| Formula | Functional | Remark | Kubo–Greenwood electrical resistivity at 300 K [μΩ·cm] |
|---|---|---|---|
| a-Ni50W15B35 | r2SCAN | a learned potential made the glass | 171 |